1. Ruddlesden–Popper Sr₃Ti₂O₇: r²SCAN unit cell volume (24 atoms) 311.3 Å³
2. monoclinic Sc₃Te₂S₂ (C2/m): r²SCAN unit cell volume 333.6 Å³, number of formula units Z 2